Calculated properties

1. BaSr4Au2O8 in I4/mmm, O vacancy (V_O): r2SCAN with HSE06 band edges (remark: further charges may be stable) emission FWHM at 300 K for electron capture in charge state +1 0.53 eV
2. ErMoO4F in P21/c, O on F's site: r2SCAN with HSE06 band edges emission FWHM at 300 K for electron capture in charge state 0 0.78 eV